Simulation summary

InGa₃Al₂N₆ (space group Cm) / PBE+D3(BJ) / electron effective mass 0.20 m_e